DFT results

Ti2AuC (Cmcm, no. 63) by r²SCAN → unscreened plasma frequency 3.25 eV, rms band velocity at the Fermi level 2.87 ×10⁵ m/s, ρ·λ 14.9 ×10⁻¹⁶ Ω m², minimum plasma frequency 2.36 eV, plasma frequency along the direction where it is highest 3.87 eV, ρλ along the most favorable axis 11.7 ×10⁻¹⁶ Ω m²
La2Pt6ZnB (R-3m, no. 166) by r²SCAN → unscreened plasma frequency 3.11 eV, rms band velocity at the Fermi level 4.91 ×10⁵ m/s, ρ·λ 26.6 ×10⁻¹⁶ Ω m², minimum plasma frequency 2.46 eV, plasma frequency along the direction where it is highest 3.39 eV, ρλ along the most favorable axis 23.0 ×10⁻¹⁶ Ω m²
ZrPd5Zn4 (P4/mmm) by r²SCAN → unscreened plasma frequency 5.27 eV, rms band velocity at the Fermi level 6.51 ×10⁵ m/s, ρ·λ 12.4 ×10⁻¹⁶ Ω m², minimum plasma frequency 4.41 eV, plasma frequency along the direction where it is highest 5.65 eV, ρλ along the most favorable axis 10.2 ×10⁻¹⁶ Ω m²
Rh4PdPt2 (R-3m, no. 166) by r²SCAN → unscreened plasma frequency 7.23 eV, rms band velocity at the Fermi level 4.49 ×10⁵ m/s, ρ·λ 4.65 ×10⁻¹⁶ Ω m², minimum plasma frequency 6.40 eV, plasma frequency along the direction where it is highest 7.61 eV, ρλ along the most favorable axis 4.13 ×10⁻¹⁶ Ω m²
LaAuGa (C2/m, no. 12) by r²SCAN → unscreened plasma frequency 3.50 eV, rms band velocity at the Fermi level 4.52 ×10⁵ m/s, ρ·λ 20.4 ×10⁻¹⁶ Ω m², minimum plasma frequency 2.97 eV, plasma frequency along the direction where it is highest 3.82 eV, ρλ along the most favorable axis 17.1 ×10⁻¹⁶ Ω m²
RhPd5Sn2 (Pbam, no. 55) by r²SCAN → unscreened plasma frequency 2.77 eV, rms band velocity at the Fermi level 2.50 ×10⁵ m/s, ρ·λ 17.6 ×10⁻¹⁶ Ω m², minimum plasma frequency 2.74 eV, plasma frequency along the direction where it is highest 2.79 eV, ρλ along the most favorable axis 16.8 ×10⁻¹⁶ Ω m²
Ca8Mn3N8 (C2/m, no. 12) by r²SCAN → unscreened plasma frequency 1.12 eV, rms band velocity at the Fermi level 1.73 ×10⁵ m/s, ρ·λ 73.2 ×10⁻¹⁶ Ω m², minimum plasma frequency 0.27 eV, plasma frequency along the direction where it is highest 1.89 eV, ρλ along the most favorable axis 26.6 ×10⁻¹⁶ Ω m²
MoMnNi2P4 (Pmm2, no. 25) by r²SCAN → unscreened plasma frequency 2.28 eV, rms band velocity at the Fermi level 3.02 ×10⁵ m/s, ρ·λ 30.2 ×10⁻¹⁶ Ω m², minimum plasma frequency 1.94 eV, plasma frequency along the direction where it is highest 2.79 eV, ρλ along the most favorable axis 20.2 ×10⁻¹⁶ Ω m²
CaLa3Pt2 (Pmc2_1, no. 26) by r²SCAN → unscreened plasma frequency 2.25 eV, rms band velocity at the Fermi level 2.48 ×10⁵ m/s, ρ·λ 26.4 ×10⁻¹⁶ Ω m², minimum plasma frequency 1.41 eV, plasma frequency along the direction where it is highest 3.03 eV, ρλ along the most favorable axis 15.8 ×10⁻¹⁶ Ω m²
LaNiGe2 (Cmcm, no. 63) by r²SCAN → unscreened plasma frequency 4.19 eV, rms band velocity at the Fermi level 5.36 ×10⁵ m/s, ρ·λ 16.0 ×10⁻¹⁶ Ω m², minimum plasma frequency 3.24 eV, plasma frequency along the direction where it is highest 4.64 eV, ρλ along the most favorable axis 13.0 ×10⁻¹⁶ Ω m²
NbMn2Pt9 (P4/mmm, no. 123) by r²SCAN → unscreened plasma frequency 3.98 eV, rms band velocity at the Fermi level 3.61 ×10⁵ m/s, ρ·λ 12.8 ×10⁻¹⁶ Ω m², minimum plasma frequency 3.36 eV, plasma frequency along the direction where it is highest 4.26 eV, ρλ along the most favorable axis 11.4 ×10⁻¹⁶ Ω m²
Hf3CoAl3Si2 (P-62m) by r²SCAN → unscreened plasma frequency 3.09 eV, rms band velocity at the Fermi level 3.66 ×10⁵ m/s, ρ·λ 21.2 ×10⁻¹⁶ Ω m², minimum plasma frequency 2.78 eV, plasma frequency along the direction where it is highest 3.24 eV, ρλ along the most favorable axis 20.5 ×10⁻¹⁶ Ω m²
Sr2Pd4AsP3 (P-4m2) by r²SCAN → unscreened plasma frequency 4.06 eV, rms band velocity at the Fermi level 4.95 ×10⁵ m/s, ρ·λ 17.1 ×10⁻¹⁶ Ω m², minimum plasma frequency 2.40 eV, plasma frequency along the direction where it is highest 4.67 eV, ρλ along the most favorable axis 13.0 ×10⁻¹⁶ Ω m²
DyFe2Ge2 (I4/mmm) by r²SCAN → unscreened plasma frequency 3.95 eV, rms band velocity at the Fermi level 5.73 ×10⁵ m/s, ρ·λ 20.0 ×10⁻¹⁶ Ω m², minimum plasma frequency 3.73 eV, plasma frequency along the direction where it is highest 4.36 eV, ρλ along the most favorable axis 19.0 ×10⁻¹⁶ Ω m²
Ag4Se2S (C2/m, no. 12) by r²SCAN → unscreened plasma frequency 1.53 eV, rms band velocity at the Fermi level 3.54 ×10⁵ m/s, ρ·λ 80.2 ×10⁻¹⁶ Ω m², minimum plasma frequency 0.89 eV, plasma frequency along the direction where it is highest 1.84 eV, ρλ along the most favorable axis 58.3 ×10⁻¹⁶ Ω m²
Nb6CrRu (I4/mmm) by r²SCAN → unscreened plasma frequency 6.23 eV, rms band velocity at the Fermi level 6.33 ×10⁵ m/s, ρ·λ 8.50 ×10⁻¹⁶ Ω m², minimum plasma frequency 4.67 eV, plasma frequency along the direction where it is highest 6.87 eV, ρλ along the most favorable axis 7.05 ×10⁻¹⁶ Ω m²
Ti2Nb5 (I4/mmm, no. 139) by r²SCAN → unscreened plasma frequency 4.97 eV, rms band velocity at the Fermi level 3.48 ×10⁵ m/s, ρ·λ 7.49 ×10⁻¹⁶ Ω m², minimum plasma frequency 3.06 eV, plasma frequency along the direction where it is highest 5.69 eV, ρλ along the most favorable axis 5.76 ×10⁻¹⁶ Ω m²
CrPd3Au4 (Immm) by r²SCAN → unscreened plasma frequency 4.01 eV, rms band velocity at the Fermi level 5.10 ×10⁵ m/s, ρ·λ 17.2 ×10⁻¹⁶ Ω m², minimum plasma frequency 3.73 eV, plasma frequency along the direction where it is highest 4.23 eV, ρλ along the most favorable axis 16.0 ×10⁻¹⁶ Ω m²
La3GaSi2 (Pnma, no. 62) by r²SCAN → unscreened plasma frequency 1.23 eV, rms band velocity at the Fermi level 1.63 ×10⁵ m/s, ρ·λ 58.0 ×10⁻¹⁶ Ω m², minimum plasma frequency 0.87 eV, plasma frequency along the direction where it is highest 1.57 eV, ρλ along the most favorable axis 35.5 ×10⁻¹⁶ Ω m²
Sc3HfIr4 (I4/mmm) by r²SCAN → unscreened plasma frequency 5.53 eV, rms band velocity at the Fermi level 6.26 ×10⁵ m/s, ρ·λ 10.9 ×10⁻¹⁶ Ω m², minimum plasma frequency 2.50 eV, plasma frequency along the direction where it is highest 6.54 eV, ρλ along the most favorable axis 7.88 ×10⁻¹⁶ Ω m²
Ta2NbRh9 (P4/mmm, no. 123) by r²SCAN → unscreened plasma frequency 5.42 eV, rms band velocity at the Fermi level 5.83 ×10⁵ m/s, ρ·λ 10.3 ×10⁻¹⁶ Ω m², minimum plasma frequency 5.25 eV, plasma frequency along the direction where it is highest 5.51 eV, ρλ along the most favorable axis 9.91 ×10⁻¹⁶ Ω m²
FeCo2 (I4/mmm, no. 139) by r²SCAN → unscreened plasma frequency 7.16 eV, rms band velocity at the Fermi level 5.98 ×10⁵ m/s, ρ·λ 7.47 ×10⁻¹⁶ Ω m², minimum plasma frequency 6.97 eV, plasma frequency along the direction where it is highest 7.25 eV, ρλ along the most favorable axis 6.87 ×10⁻¹⁶ Ω m²
Dy4Co3Ga16 (P4/mmm, no. 123) by r²SCAN → unscreened plasma frequency 2.74 eV, rms band velocity at the Fermi level 5.65 ×10⁵ m/s, ρ·λ 39.4 ×10⁻¹⁶ Ω m², minimum plasma frequency 1.56 eV, plasma frequency along the direction where it is highest 3.17 eV, ρλ along the most favorable axis 30.2 ×10⁻¹⁶ Ω m²
Sc3Mg5 (Im-3m, no. 229) by r²SCAN → unscreened plasma frequency 2.75 eV, rms band velocity at the Fermi level 3.05 ×10⁵ m/s, ρ·λ 22.3 ×10⁻¹⁶ Ω m²
BaAlF6 (R-3m, no. 166) by r²SCAN → unscreened plasma frequency 0.73 eV, rms band velocity at the Fermi level 0.85 ×10⁵ m/s, ρ·λ 99.6 ×10⁻¹⁶ Ω m², minimum plasma frequency 0.44 eV, plasma frequency along the direction where it is highest 0.83 eV, ρλ along the most favorable axis 79.8 ×10⁻¹⁶ Ω m²
V2MnRu (Fm-3m, no. 225) by r²SCAN → unscreened plasma frequency 4.53 eV, rms band velocity at the Fermi level 3.76 ×10⁵ m/s, ρ·λ 9.49 ×10⁻¹⁶ Ω m², current spin polarization 27 %
Y3MgIr2 (P4/mmm) by r²SCAN → unscreened plasma frequency 4.47 eV, rms band velocity at the Fermi level 6.04 ×10⁵ m/s, ρ·λ 15.9 ×10⁻¹⁶ Ω m², minimum plasma frequency 3.23 eV, plasma frequency along the direction where it is highest 4.97 eV, ρλ along the most favorable axis 13.6 ×10⁻¹⁶ Ω m²
Ti6ZnC4 (Cmcm, no. 63) by r²SCAN → unscreened plasma frequency 2.76 eV, rms band velocity at the Fermi level 3.18 ×10⁵ m/s, ρ·λ 21.6 ×10⁻¹⁶ Ω m², minimum plasma frequency 1.91 eV, plasma frequency along the direction where it is highest 3.53 eV, ρλ along the most favorable axis 13.5 ×10⁻¹⁶ Ω m²
Ba2Pt6InSi (C2/m, no. 12) by r²SCAN → unscreened plasma frequency 2.96 eV, rms band velocity at the Fermi level 4.56 ×10⁵ m/s, ρ·λ 28.5 ×10⁻¹⁶ Ω m², minimum plasma frequency 2.27 eV, plasma frequency along the direction where it is highest 3.45 eV, ρλ along the most favorable axis 23.7 ×10⁻¹⁶ Ω m²
Sc2Fe12P7 (Pm, no. 6) by r²SCAN → unscreened plasma frequency 1.19 eV, rms band velocity at the Fermi level 1.20 ×10⁵ m/s, minimum plasma frequency 0.98 eV, plasma frequency along the direction where it is highest 1.31 eV
Y3Mg3CuAuZn (P-6) by r²SCAN → unscreened plasma frequency 3.77 eV, rms band velocity at the Fermi level 3.80 ×10⁵ m/s, ρ·λ 14.6 ×10⁻¹⁶ Ω m², minimum plasma frequency 3.14 eV, plasma frequency along the direction where it is highest 4.79 eV, ρλ along the most favorable axis 8.81 ×10⁻¹⁶ Ω m²
Ca5Pt2Ga (I4/mcm, no. 140) by r²SCAN → unscreened plasma frequency 1.97 eV, rms band velocity at the Fermi level 4.19 ×10⁵ m/s, ρ·λ 56.6 ×10⁻¹⁶ Ω m², minimum plasma frequency 1.93 eV, plasma frequency along the direction where it is highest 1.99 eV, ρλ along the most favorable axis 55.2 ×10⁻¹⁶ Ω m²